Calculated properties

Task: estimate the r2SCAN meta-GGA result for the cesium copper iodide CsCuI2 (space group P4/nmm).
Answer: lowest q = 0 optical phonon frequency ν_opt (minus sign if imaginary) -53.97 1/cm

Task: estimate the r2SCAN meta-GGA result for the hafnium zirconium titanium phosphide HfZrTi2P2 (space group I4mm).
Answer: lowest q = 0 optical phonon frequency ν_opt (minus sign if imaginary) 125.6 1/cm

Q: What does SevenNet-0 (machine-learned potential) give for intermetallic Nb7Cr (space group Cmmm)?
A: The lowest q = 0 optical phonon frequency ν_opt (minus sign if imaginary) is 64.62 1/cm.

Q: What does DFT-LDA give for intermetallic RuAl2 (space group I4/mmm)?
A: The lowest q = 0 optical phonon frequency ν_opt (minus sign if imaginary) is 255.0 1/cm.

Task: estimate the DFT (PBEsol) result for orthorhombic perovskite LaGaO3 (+1.5% biaxial strain in the (001) plane, other dimensions held).
Answer: lowest q = 0 optical phonon frequency ν_opt (minus sign if imaginary) 80.87 1/cm, direction-averaged optical dielectric constant 5.103 and static refractive index n(0) averaged over directions 2.259

Task: estimate the DFT (PBEsol) result for B6NP5 (space group Pmm2).
Answer: lowest q = 0 optical phonon frequency ν_opt (minus sign if imaginary) 200.8 1/cm

Q: What does PET-OMat-S (machine-learned potential) give for Ga2Al4N5P (space group P3m1) (+0.75% biaxial strain in the (11-20) plane)?
A: The lowest q = 0 optical phonon frequency ν_opt (minus sign if imaginary) is 72.83 1/cm.

Task: estimate the r2SCAN meta-GGA result for intermetallic ZrMg2Ga (space group I4/mmm) (on the lattice of ZrIn2Ga).
Answer: lowest q = 0 optical phonon frequency ν_opt (minus sign if imaginary) 106.4 1/cm